Calculated properties

Within r2SCAN+U shifted to the HSE06 gap, Y<sub>2</sub>NiCoO<sub>6</sub> (R-3) is found to have a refractive index at long wavelengths of 2.72, an electronic permittivity of 7.39, a refractive index at 589 nm of 3.88, a birefringence at long wavelengths of 0.052, a birefringence at 589 nm of 0.051 and an onset of direct absorption at 1 per μm of 2.08 eV.
Within a dielectric-dependent hybrid with spin–orbit coupling, LaAlO3/BiAl0.5Sc0.5O3 on LaAlO3(001) (remark: this method failed a lab check: barrier for electrons) is found to have an electron barrier from the first layer into the second of -1.193 eV.
Within DFT (r2SCAN), a neutral silicon-site vacancy in ZrMoSi (Pnma) (Si-rich limit) is found to have a unrelaxed formation energy of 4.25 eV.
Within DFT (r2SCAN), MnFe (P4/nmm) is found to have a largest spin moment within a sphere of 3.49 μB.
Na<sub>5</sub>Sr<sub>3</sub> (P4/mmm) was studied in DFT (r2SCAN), where its plasma frequency equals 3.93 eV, its rms Fermi velocity equals 5.81 ×10⁵ m/s, its resistivity times mean free path equals 19.6 ×10⁻¹⁶ Ω m², its lowest plasma frequency equals 3.88 eV, its highest plasma frequency equals 3.96 eV and its resistivity times mean free path along best axis equals 19.3 ×10⁻¹⁶ Ω m².
Within DFT (r2SCAN), an interstitial hydrogen atom in ScIn(BO<sub>3</sub>)<sub>2</sub> (R-3) is found to have a binding energy of one added H atom of -2.69 eV, a volume that one added H atom takes up of 13.0 Å³ and a change of the cell's net moment with one H atom added of 1 μB.
Within r2SCAN+rVV10, CaCe<sub>2</sub>I<sub>6</sub> (C2/m) is found to have a hole mass (along b) of 3.2 m_e and a hole mass (at 2° from c) of 6.6 m_e.
Within DFT (r2SCAN), LaMoN<sub>3</sub> (Pna2<sub>1</sub>) is found to have a net moment of 0.00 μB per atom.
Within r2SCAN with spin–orbit coupling, valence-band holes in Mg<sub>2</sub>Ge<sub>3</sub>O<sub>8</sub> (C2/m) is found to have a Seebeck coefficient at 600 K (doping 1e+18 per cm³) of 858 μV/K, a Seebeck coefficient at 600 K (doping 1e+19 per cm³) of 659 μV/K, a Seebeck coefficient at 600 K (doping 1e+20 per cm³) of 461 μV/K and a Seebeck coefficient at 600 K (doping 1e+21 per cm³) of 264 μV/K.
C4H8N2O (P21/c) was studied in r2SCAN+rVV10, where its gap slope with pressure equals -93.5 meV/GPa, its calculated gap slope with log volume equals 1.39 eV, its calculated least direct gap slope with log volume equals 1.53 eV and its hydrostatic bulk modulus equals 14.8 GPa.
Within DFT (r2SCAN), Rh<sub>2</sub>CuGa (P4/mmm) is found to have an absorption of a small sphere in water (400 to 700 nm) of 16 μm²/μm³ and an absorption of a small sphere in water (700 to 1350 nm) of 6.1 μm²/μm³.
The (110) surface plane of CsPSSe<sub>2</sub> (Immm) (17.0 Å thick film) was studied in DFT (LDA), where its surface ionization energy equals 4.86 eV.